Calculated properties

GdLaGeN2O2 in P3m1 by DFT (r2SCAN) => cell volume 121.1 Å³, number of atoms in the cell 7
Ni2LaSi in R-3m by CHGNet 0.3.0 (machine-learned potential) => cell volume (hexagonal axes) 208.1 Å³, number of atoms in the cell 12, volume per atom 17.34 Å³
Cu5Ni6Ru in Immm by DFT (PBEsol) => cell volume (24 atoms) 264.5 Å³
Al9Nb2Ti in P-3m1 by DFT (LDA) => cell volume 181.6 Å³, number of atoms in the cell 12, volume per atom 15.13 Å³
Y2SiS5 in P21/c by DFT (r2SCAN) => cell volume (32 atoms) 674.9 Å³
alpha′-gallium(III) sulfide in Cc by revPBE => cell volume (20 atoms) 478.2 Å³
TiHf4N4 in I4/m by DFT (PBEsol) => cell volume 220.0 Å³, number of atoms in the cell 18
Al12Ta in P63/m by DFT (PBEsol) => cell volume (Z = 2) 422.0 Å³
tritin tetroxide in P42/mbc by DFT (r2SCAN) => cell volume 469.6 Å³, number of formula units Z 4
BiAsSeTe2 in P2/m by rVV10 => cell volume 311.6 Å³, number of atoms in the cell 10, volume per atom 31.16 Å³
NiCuBi2 in P-3m1 by DFT (r2SCAN) => cell volume (Z = 1) 81.16 Å³
RhPt3O5 in Pnma by DFT (r2SCAN) => cell volume 414.7 Å³, number of formula units Z 4
Ge5MoRh4 in P4/mmm by DFT (r2SCAN) => cell volume (10 atoms) 143.1 Å³
BiHg4S2Cl5 in P21 by r2SCAN+rVV10 => cell volume 673.4 Å³, number of formula units Z 2, volume per atom 28.06 Å³
Cs3Cu8Sb4 in C2/m by vdW-DF3-opt2 => cell volume (30 atoms) 788.7 Å³
Pb2MgS2Se in P-3m1 by hybrid DFT (HSE06) => cell volume 146.2 Å³, number of formula units Z 1, volume per atom 24.37 Å³
KCuSnTe2 in Pnma by DFT (r2SCAN) => cell volume 625.2 Å³, number of formula units Z 4
ilmenite cadmium metastannate in R-3 by PET-MAD-S 1.6 (machine-learned potential) => cell volume (hexagonal axes) 390.2 Å³, number of atoms in the cell 30
PbAlMn2 in I4mm by HSE12s => cell volume (Z = 2) 134.7 Å³, volume per atom 16.84 Å³
NbPb2AlO6 in Pmm2 by SevenNet-0+D3(BJ) (machine-learned potential) => cell volume 125.5 Å³, number of atoms in the cell 10
CaRuIrAs2 in I-4m2 by r2SCAN+SOC => cell volume (Z = 2) 187.9 Å³
Zn2Mg2S3Se in R3m by DFT (r2SCAN) => cell volume (hexagonal axes, 24 atoms) 524.0 Å³
ordered ZnSe0.5Te0.5 in P3m1 by DFT (LDA) => cell volume (4 atoms) 96.09 Å³, volume per atom 24.02 Å³
Sc2O2Se in I4/mmm by rev-vdW-DF2 => cell volume 147.2 Å³, number of atoms in the cell 10